| Crystal | Space group | Functional | Result |
|---|---|---|---|
| W3Ta2 | Fmmm | PBE | conventional cell volume (Z = 4) 338.0 Å³ |
| orthorhombic AsIrS | Pmn2$_1$ | r2SCAN | conventional cell volume (Z = 2) 101.5 Å³ |
| triclinic BaGa$_2$GeS$_6$ | P1 | r2SCAN+rVV10 | conventional cell volume (10 atoms) 230.6 Å³; volume per atom 23.06 Å³ |
| thenardite (Na$_2$O$_4$S) | Fddd | r2SCAN | conventional cell volume 698.9 Å³; number of atoms in the cell 56 |
| monoclinic K$_2$Na$_2$S$_4$Th | C2/m | r2SCAN+D4+SOC | conventional cell volume 534.7 Å³; number of atoms in the cell 18 |
| triclinic Fe$_7$O$_{18}$Ti$_5$ | P1 | r2SCAN+U | conventional cell volume (30 atoms) 315.9 Å³; volume per atom 10.53 Å³ |
| tetragonal Cl$_2$Fe$_3$O$_4$Sr$_2$ | I4/mmm | r2SCAN+U | conventional cell volume 407.9 Å³; number of formula units Z 2; volume per atom 18.54 Å³ |
| Ge3Se4 | Pm | r2SCAN+rVV10 | conventional cell volume 357.0 Å³; number of formula units Z 2 |
| Y2BiNiO6 | Fmmm | r2SCAN+U+rVV10 | conventional cell volume (80 atoms) 1018 Å³; volume per atom 12.73 Å³ |
| U9B2N9 | P3m1 | r2SCAN | conventional cell volume (20 atoms) 283.0 Å³ |
| rhombohedral C$_3$Ge$_4$PbSi$_6$ | R3m | PBEsol | conventional cell volume (hexagonal axes, Z = 3) 729.6 Å³ |
| trigonal Ge$_2$Se$_5$Sn$_4$Te | P3m1 | PET-OMAD-S (machine-learned potential) | conventional cell volume 305.8 Å³; number of atoms in the cell 12 |
| rhombohedral AcFrSe$_2$ | R$\bar{3}$m | r2SCAN+rVV10 | conventional cell volume (hexagonal axes, 12 atoms) 469.3 Å³ |
| chalcopyrite AgAlS2 | I-42d | rVV10 | conventional cell volume (16 atoms) 348.8 Å³; volume per atom 21.80 Å³ |
| trigonal Cl$_6$NiRb$_2$Zn | P$\bar{3}$m1 | optB88-vdW | conventional cell volume 247.6 Å³; number of formula units Z 1 |
| Mo2VReS8 | Imm2 | rev-vdW-DF2 | conventional cell volume (Z = 2) 420.3 Å³ |
| Cd2TeS | Cm | PET-OMat-S (machine-learned potential) | conventional cell volume 740.7 Å³; number of formula units Z 6 |
| trigonal Ag$_3$In$_4$Ni$_5$ | P3m1 | PET-OMat-S (machine-learned potential) | conventional cell volume (12 atoms) 190.7 Å³ |
| monoclinic BaPd$_2$Sn$_2$ | C2/m | HSEsol | conventional cell volume (10 atoms) 244.1 Å³ |
| orthorhombic Cu$_2$La$_2$Zn | Immm | r2SCAN | conventional cell volume (10 atoms) 218.2 Å³; volume per atom 21.82 Å³ |
| orthorhombic LaPt$_2$Sb$_2$Sr | Imm2 | r2SCAN | conventional cell volume (12 atoms) 315.4 Å³ |
| tetragonal AuO$_2$Rb$_5$Te | P4/mmm | r2SCAN | conventional cell volume 305.4 Å³; number of formula units Z 1 |
| monoclinic NaS$_4$Ti$_2$ | P2/m | r2SCAN+rVV10 | conventional cell volume 138.7 Å³; number of formula units Z 1 |
| Ga2GeN | P63/mmc | PBEsol | conventional cell volume 110.8 Å³; number of atoms in the cell 8 |